{"formula": "GaInO3", "sg": "R-3", "xc": "SevenNet-0 (machine-learned potential)", "conventional cell volume (hexagonal axes) [Å³]": 347.9, "number of atoms in the cell": 30, "volume per atom [Å³]": 11.60}
{"formula": "GeTe3", "sg": "P4/mmm", "xc": "MS-PBEl", "conventional cell volume [Å³]": 117.4, "number of atoms in the cell": 4}
{"formula": "Ho2InGe2", "sg": "P4/mbm", "xc": "DFT-r2SCAN", "conventional cell volume (10 atoms) [Å³]": 223.0}
{"formula": "1T-SnSe2", "sg": "P-3m1, trigonal", "xc": "PBE+D3(BJ)", "conventional cell volume (Z = 1) [Å³]": 76.41}
{"formula": "rhombohedral CdOsCl6", "sg": "R-3, rhombohedral", "xc": "SevenNet-0 (machine-learned potential)", "unit cell volume (hexagonal axes, 24 atoms) [Å³]": 583.8}
{"formula": "orthorhombic ordered Ta0.5Nb0.5N", "sg": "Amm2, orthorhombic", "xc": "optB88-vdW", "remark": "doubtful: the pseudopotential, basis or grid may have caused an error", "unit-cell volume (24 atoms) [Å³]": 261.1}
{"formula": "Rh", "sg": "Fm-3m", "xc": "GFN1-xTB (tight binding)", "unit cell volume [Å³]": 57.01, "number of atoms in the cell": 4}
{"formula": "tetragonal V4MoAl", "sg": "P4/mmm, tetragonal", "xc": "HISS", "volume of the unit cell (Z = 1) [Å³]": 81.65}